SrNiZr2N4 (Cmcm, #63); r2SCAN; E_above_hull: 18 meV/atom; E_coh: 5.94 eV/atom; total DOS at the Fermi energy: 0.14 per eV per atom; Sommerfeld parameter γ from the bare DOS at E_F: 2.56 mJ/(mol K²); mass density: 6.16 g/cm3
C2H12ClNNa2O8P2 (P2_1/m, #11); r2SCAN+rVV10; molar heat capacity at constant volume at 50 K: 59 J/(mol K); molar heat capacity at constant volume at 100 K: 151 J/(mol K); molar heat capacity at constant volume at 200 K: 269 J/(mol K); molar heat capacity at constant volume at 298 K: 342 J/(mol K); molar heat capacity at constant volume at 600 K: 479 J/(mol K); molar heat capacity at constant volume at 1000 K: 566 J/(mol K)
Cu6AgIn (P-6m2); r2SCAN; E_above_hull: 59 meV/atom; E_coh: 3.54 eV/atom; total DOS at the Fermi energy: 0.23 per eV per atom; Sommerfeld parameter γ from the bare DOS at E_F: 4.24 mJ/(mol K²); mass density: 9.37 g/cm3
Y8IrS3 (P6_3mc, #186); r2SCAN+rVV10; E_above_hull: 89 meV/atom; E_coh: 5.56 eV/atom; total DOS at the Fermi energy: 0.35 per eV per atom; Sommerfeld parameter γ from the bare DOS at E_F: 10.1 mJ/(mol K²); mass density: 5.14 g/cm3; energy of formation including the spin-orbit interaction: -1.258 eV/atom
Sr2Pt4Ge3P (P-4m2, #115); r2SCAN; E_above_hull: 45 meV/atom; E_coh: 4.99 eV/atom; total DOS at the Fermi energy: 0.44 per eV per atom; Sommerfeld parameter γ from the bare DOS at E_F: 10.4 mJ/(mol K²); mass density: 10.3 g/cm3; energy of formation including the spin-orbit interaction: -0.842 eV/atom
TiTaCrRh (P4mm, #99); r2SCAN; E_above_hull: 53 meV/atom; E_coh: 5.76 eV/atom; total DOS at the Fermi energy: 0.38 per eV per atom; Sommerfeld parameter γ from the bare DOS at E_F: 3.60 mJ/(mol K²); mass density: 10.86 g/cm3; energy of formation including the spin-orbit interaction: -0.375 eV/atom
Zr4TiTaN6 (Amm2), -2% biaxial strain in the (100) plane; PBEsol+DMFT; Sommerfeld coefficient: 10.44 mJ/(mol K²)
ZrVFe4 (F-43m, #216); r2SCAN; E_above_hull: 86 meV/atom; E_coh: 4.91 eV/atom; total DOS at the Fermi energy: 1.04 per eV per atom; Sommerfeld parameter γ from the bare DOS at E_F: 14.70 mJ/(mol K²); mass density: 7.30 g/cm3
LaMgAuAl2 (Imm2, #44); r2SCAN; E_above_hull: 26 meV/atom; E_coh: 3.86 eV/atom; total DOS at the Fermi energy: 0.49 per eV per atom; Sommerfeld parameter γ from the bare DOS at E_F: 5.75 mJ/(mol K²); mass density: 6.22 g/cm3; energy of formation including the spin-orbit interaction: -0.629 eV/atom
V2Si2O7 (P-1, #2); r2SCAN+U; vibrational entropy at 50 K: 6 J/(mol K); vibrational entropy at 100 K: 30 J/(mol K); vibrational entropy at 200 K: 96 J/(mol K); vibrational entropy at 298 K: 158 J/(mol K); vibrational entropy at 600 K: 307 J/(mol K); vibrational entropy at 1000 K: 434 J/(mol K)
TiAlSe (P4/nmm); PBEsol+DMFT; Sommerfeld coefficient: 5.547 mJ/(mol K²)
V3N (P6_322, #182); PBEsol+DMFT; Sommerfeld coefficient: 18.128 mJ/(mol K²)